Computed values

* intermetallic Mn2Au8Zn (C2/m): r²SCAN (ρλ)_max (worst transport axis) 21.6 ×10⁻¹⁶ Ω m²
* intermetallic Ti4Cr9 (R-3m): r²SCAN (ρλ)_max (worst transport axis) 37.8 ×10⁻¹⁶ Ω m²
* zirconium telluride (Zr5Te4) (I4/m): r²SCAN (ρλ)_max (worst transport axis) 27.1 ×10⁻¹⁶ Ω m²
* LiGdCu2P2 (P-3m1): r²SCAN (ρλ)_max (worst transport axis) 113 ×10⁻¹⁶ Ω m², degree of spin polarization of the current 89 %
* Y2ScRhGa3Si2 (Amm2): r²SCAN (ρλ)_max (worst transport axis) 38.4 ×10⁻¹⁶ Ω m²
* La2ScNiIr2Sn3 (Amm2): r²SCAN (ρλ)_max (worst transport axis) 38.2 ×10⁻¹⁶ Ω m²
* zirconium germanide (Zr2Ge) (Pnma): r²SCAN (ρλ)_max (worst transport axis) 31.8 ×10⁻¹⁶ Ω m², degree of spin polarization of the current 12 %
* Y6AgGa5 (Cmmm): r²SCAN (ρλ)_max (worst transport axis) 30.7 ×10⁻¹⁶ Ω m²
* intermetallic Pd2Au3Zn (P-1): r²SCAN (ρλ)_max (worst transport axis) 13.5 ×10⁻¹⁶ Ω m²
* CaCo2P2 (I4/mmm): r²SCAN (ρλ)_max (worst transport axis) 14.2 ×10⁻¹⁶ Ω m², degree of spin polarization of the current 28 %
* intermetallic Y2Pd3Cu2 (C2/m): r²SCAN (ρλ)_max (worst transport axis) 26.3 ×10⁻¹⁶ Ω m²
* NbS (P-6m2): r²SCAN (ρλ)_max (worst transport axis) 9.71 ×10⁻¹⁶ Ω m²
* intermetallic MgRh4Zn2Al (P4/mmm): r²SCAN (ρλ)_max (worst transport axis) 9.85 ×10⁻¹⁶ Ω m²
* strontium calcium platinum antimonide (Sr2CaPt4Sb3) (P-4m2): r²SCAN (ρλ)_max (worst transport axis) 27.7 ×10⁻¹⁶ Ω m²
* intermetallic HoAuAl (Pnma): r²SCAN (ρλ)_max (worst transport axis) 30.7 ×10⁻¹⁶ Ω m²
* strontium calcium platinum oxide (Sr2CaPtO6) (P2_1/c): r²SCAN (ρλ)_max (worst transport axis) 52.1 ×10⁻¹⁶ Ω m², degree of spin polarization of the current -100 %
* intermetallic BaCa3Pd (Cm): r²SCAN (ρλ)_max (worst transport axis) 45.7 ×10⁻¹⁶ Ω m², degree of spin polarization of the current 1 %
* platinum zinc silicide (Pt7ZnSi2) (I4/mmm): r²SCAN (ρλ)_max (worst transport axis) 17.4 ×10⁻¹⁶ Ω m²
* scandium gold aluminum germanide (ScAuAl4Ge2) (R-3m): r²SCAN (ρλ)_max (worst transport axis) 88.9 ×10⁻¹⁶ Ω m²
* intermetallic Sc2MgAl5 (Amm2): r²SCAN (ρλ)_max (worst transport axis) 20.3 ×10⁻¹⁶ Ω m²
* intermetallic Y3Cu3Ga (C2/m): r²SCAN (ρλ)_max (worst transport axis) 32.5 ×10⁻¹⁶ Ω m²
* Mn4Co8Al3Ge (R-3m): r²SCAN (ρλ)_max (worst transport axis) 26.6 ×10⁻¹⁶ Ω m², degree of spin polarization of the current 69 %
* intermetallic ZnGa2Sn (Cmcm): r²SCAN (ρλ)_max (worst transport axis) 12.5 ×10⁻¹⁶ Ω m²
* Ni6BAs2 (P-62m): r²SCAN (ρλ)_max (worst transport axis) 31.7 ×10⁻¹⁶ Ω m²
* intermetallic Mg4MnAu5 (P4/mmm): r²SCAN (ρλ)_max (worst transport axis) 15.4 ×10⁻¹⁶ Ω m²
* intermetallic Ni7PdPt3 (P1): r²SCAN (ρλ)_max (worst transport axis) 9.94 ×10⁻¹⁶ Ω m², degree of spin polarization of the current 46 %
* intermetallic La2Mg3Co2Al (Cm): r²SCAN (ρλ)_max (worst transport axis) 27.3 ×10⁻¹⁶ Ω m²
* intermetallic SrMg2Sn4 (C2/c): r²SCAN (ρλ)_max (worst transport axis) 38.9 ×10⁻¹⁶ Ω m²
* Ni5Pt2 (C2/c): r²SCAN (ρλ)_max (worst transport axis) 11.5 ×10⁻¹⁶ Ω m², degree of spin polarization of the current 46 %
* Mg2ZrCo9 (R-3m): r²SCAN (ρλ)_max (worst transport axis) 13.1 ×10⁻¹⁶ Ω m², degree of spin polarization of the current 46 %
* barium zinc silicide (BaZnSi) (P6_3/mmc): r²SCAN (ρλ)_max (worst transport axis) 131 ×10⁻¹⁶ Ω m²
* intermetallic MoIr2 (Pnma): r²SCAN (ρλ)_max (worst transport axis) 23.2 ×10⁻¹⁶ Ω m²